At the r2SCAN+D3(BJ) level, orthorhombic AlZn2NO2 in No. 36 shows a lowest ω_opt(Γ) (< 0 if imaginary) of 115.9 cm^-1, an average high-frequency dielectric constant of 4.111 and an isotropically averaged refractive index n(λ → ∞) of 2.027.
According to HSE06+D3(BJ), monoclinic SO3 in No. 14 ((010) in-plane biaxial strain of +1%) has a lowest ω_opt(Γ) (< 0 if imaginary) of 38.78 cm^-1.
According to LDA, tetragonal tantalum phosphide (TaP) in No. 109 (+1.6% biaxial strain parallel to (001), zero out-of-plane strain) has a lowest ω_opt(Γ) (< 0 if imaginary) of 139.7 cm^-1.
At the GGA-PBEsol level, L12 Fe3Ge (-3% uniaxial deformation along [111]) shows a lowest ω_opt(Γ) (< 0 if imaginary) of 175.0 cm^-1.
At the r²SCAN level, hexagonal molybdenum phosphide (Mo2P3) in No. 187 ((0001) in-plane biaxial strain of +0.75%) shows a lowest ω_opt(Γ) (< 0 if imaginary) of 145.0 cm^-1.
At the GGA-PBEsol level, β-HfBaP2O8 ((0001) in-plane biaxial strain of -1.5%) shows a lowest ω_opt(Γ) (< 0 if imaginary) of -103.6 cm^-1, an average high-frequency dielectric constant of 3.080, an isotropically averaged refractive index n(λ → ∞) of 1.755 and a birefringence (n_e − n_o) of 0.017.
According to GGA-PBEsol, orthorhombic Zn3HgSeTe3 in No. 25 (under +2.25% shear between [100] and [010]) has a lowest ω_opt(Γ) (< 0 if imaginary) of 26.87 cm^-1.
According to GGA-PBEsol, cubic Y-Ag-Cu-In compound YAgCuIn in No. 216 has a lowest ω_opt(Γ) (< 0 if imaginary) of 96.31 cm^-1, a dimensionless electron–phonon coupling λ_el-ph of 0.381 and an electron MFP at room temperature of 8.217 nm.